| formula | symmetry | method | ω_p [eV] | r.m.s. Fermi speed [×10⁵ m/s] | interconnect figure of merit ρλ [×10⁻¹⁶ Ω m²] | lowest free-carrier plasma energy [eV] | largest principal plasma frequency [eV] | ρλ along the most favorable axis [×10⁻¹⁶ Ω m²] |
|---|---|---|---|---|---|---|---|---|
| Mg5PdAg4 | P4/mmm | r2SCAN | 7.83 | 11.8 | 9.77 | 7.56 | 7.96 | 9.25 |
| Ni12P7Sr2 | P-6, #174 | r2SCAN | 2.48 | 2.04 | 18.6 | 1.62 | 3.64 | 9.57 |
| CuAg2ZnGa | Imm2 | r2SCAN | 7.25 | 10.9 | 10.8 | 6.85 | 7.96 | 9.72 |
| AlPt4Sc3 | P4/mmm, #123 | r2SCAN | 5.92 | 7.14 | 10.5 | 4.32 | 6.57 | 8.85 |
| Au8Zn3In2 | Cmmm | r2SCAN | 6.93 | 10.3 | 11.1 | 6.77 | 7.10 | 10.4 |
| Fe5P4Zr3 | Pm, #6 | r2SCAN | 1.28 | 1.50 | 48.1 | 0.71 | 1.69 | 29.8 |
| ordered V2W2.5Mo0.5 | C2/m, #12 | r2SCAN | 5.95 | 5.80 | 8.78 | 5.60 | 6.29 | 7.95 |
| Ir4NiY5 | P4/mmm, #123 | r2SCAN | 4.61 | 6.07 | 15.8 | 4.07 | 5.53 | 12.4 |
| Ni4Sb3Se5 | R3, #146 | r2SCAN | 2.85 | 3.44 | 22.1 | 2.66 | 3.21 | 17.6 |
| ScTe4Y3 | Cmmm, #65 | r2SCAN+rVV10 | 5.09 | 6.73 | 13.4 | 5.05 | 5.13 | 13.2 |
| Bi2La6Zn | P-62m, #189 | r2SCAN+rVV10 | 1.69 | 2.57 | 47.4 | 1.36 | 2.20 | 30.0 |
| Au2In3PtScY2 | Amm2, #38 | r2SCAN | 3.54 | 4.93 | 19.9 | 2.34 | 5.15 | 9.73 |
| LaPd2Zn3 | P6/mmm, #191 | r2SCAN | 5.45 | 5.58 | 10.4 | 4.31 | 7.22 | 6.38 |
| SScSe2 | Cmcm, #63 | r2SCAN+rVV10 | 7.33 | 17.2 | 15.7 | 0.38 | 9.01 | 10.4 |
| Cu2MgO4 | R3m, #160 | r2SCAN | 0.88 | 1.17 | 80.7 | 0.67 | 0.97 | 67.1 |
| As2Ca2NRu2 | C2/m, #12 | r2SCAN | 2.91 | 3.57 | 22.6 | 1.48 | 3.58 | 15.1 |